DFT results

Q: What does PET-MAD-S 1.6 (machine-learned potential) give for BiBr9Cs3Sb (space group P3m1, No. 156)?
A: The unit cell volume is 547.9 Å³, the number of atoms in the cell is 14 and the volume per atom is 39.13 Å³.

Task: estimate the r2SCAN result for C12F18InK3O12 (space group P-3, No. 147).
Answer: unit cell volume 650.9 Å³ and number of atoms in the cell 46

Task: estimate the BLYP result for Al3As3BSb (space group P3m1, No. 156).
Answer: unit cell volume (8 atoms) 192.7 Å³ and volume per atom 24.09 Å³

Q: What does BEEF-vdW give for RhSi (space group P21/c)?
A: The unit cell volume is 107.8 Å³ and the number of formula units Z is 4.

Task: estimate the LDA result for GeS2 (space group Pa-3, No. 205).
Answer: unit cell volume 214.2 Å³, number of formula units Z 4 and volume per atom 17.85 Å³

Task: estimate the r2SCAN result for thortveitite-type In2O7Si2.
Answer: unit cell volume (22 atoms) 264.7 Å³

Task: estimate the LDA result for Cd4S2SeTe (space group P3m1, No. 156).
Answer: unit cell volume (8 atoms) 218.7 Å³

Task: estimate the PBEsol result for LiMg4Sn2 (space group P4/mmm, No. 123).
Answer: unit cell volume (7 atoms) 161.4 Å³

Task: estimate the r2SCAN+rVV10 result for Tl2AcSbTe4 (space group P2/m).
Answer: unit cell volume (Z = 1) 294.3 Å³

Task: estimate the r2SCAN+rVV10 result for Br5CsPbTl2 (space group Immm, No. 71).
Answer: unit cell volume (18 atoms) 722.7 Å³ and volume per atom 40.15 Å³

Task: estimate the r2SCAN result for Co2GaSc2 (space group Immm, No. 71).
Answer: unit cell volume (10 atoms) 156.7 Å³

Q: What does rVV10 give for BrI3Pd2Te2 (space group Pm, No. 6)?
A: The unit cell volume (8 atoms) is 245.6 Å³.

Q: What does r2SCAN+D3(BJ) give for Cu8Ge (space group I4/mmm, No. 139)?
A: The unit cell volume is 208.1 Å³ and the number of formula units Z is 2.

Task: estimate the vdW-DF3-opt2 result for Ge2O9Si2Sn (space group C2, No. 5).
Answer: unit cell volume (Z = 2) 337.4 Å³

Task: estimate the r2SCAN result for Au2Na6Zn (space group R-3m, No. 166).
Answer: unit cell volume (hexagonal axes, Z = 3) 671.0 Å³

Task: estimate the r2SCAN result for Ag2Al6NiPt (space group Amm2, No. 38).
Answer: unit cell volume 299.3 Å³ and number of atoms in the cell 20

Task: estimate the r2SCAN+rVV10 result for C16H9BCl4F2N2O (space group P-1, No. 2).
Answer: unit cell volume (70 atoms) 843.5 Å³

Task: estimate the PBEsol result for O6Pb2SiTi (space group P4/mmm, No. 123).
Answer: unit cell volume (10 atoms) 111.7 Å³

Q: What does PBEsol give for BaIrPtSe6 (space group P312, No. 149)?
A: The unit cell volume (9 atoms) is 252.6 Å³.

Task: estimate the PBEsol result for SrMgBiH (space group P4/nmm).
Answer: unit cell volume (Z = 2) 186.0 Å³ and volume per atom 23.24 Å³

Q: What does r2SCAN give for Mg2Pb (space group Pnma, No. 62)?
A: The unit cell volume (12 atoms) is 295.1 Å³ and the volume per atom is 24.59 Å³.

Q: What does PET-MAD-S 1.6+D3(BJ) (machine-learned potential) give for As4BiS4Sb3 (space group Cm, No. 8)?
A: The unit cell volume is 590.1 Å³ and the number of formula units Z is 2.

Task: estimate the PBE0 result for X2-Sc2SiO5 (space group C2/c).
Answer: unit cell volume (64 atoms) 751.4 Å³

Q: What does r2SCAN+rVV10 give for C19H14O4 (space group P-1, No. 2)?
A: The unit cell volume (74 atoms) is 684.5 Å³ and the volume per atom is 9.250 Å³.

Q: What does r2SCAN give for C7F2Ta7Ti4 (space group P3m1, No. 156)?
A: The unit cell volume (20 atoms) is 245.0 Å³.

Task: estimate the HSE06 result for Mn3O8Zn2 (space group P6_3mc, No. 186).
Answer: unit cell volume 264.4 Å³ and number of atoms in the cell 26

Task: estimate the MACE-MPA-0 (machine-learned potential) result for Al2GaInSe2Te2 (space group C2, No. 5).
Answer: unit cell volume 473.4 Å³ and number of atoms in the cell 16

Task: estimate the r2SCAN+rVV10 result for MoO8V2 (space group Pmn2_1, No. 31).
Answer: unit cell volume (22 atoms) 284.0 Å³ and volume per atom 12.91 Å³

Task: estimate the PBEsol result for S6Ta2W (space group P6_3/mcm, No. 193).
Answer: unit cell volume (18 atoms) 333.4 Å³

Task: estimate the PBEsol result for Ta2Rh3 (space group Fdd2).
Answer: unit cell volume (Z = 8) 607.0 Å³

Task: estimate the MS2 result for AsMgSb (space group Pna2_1, No. 33).
Answer: unit cell volume (Z = 4) 369.9 Å³

Task: estimate the PBEsol result for ScPt2Sn (space group Cmcm).
Answer: unit cell volume 291.2 Å³ and number of formula units Z 4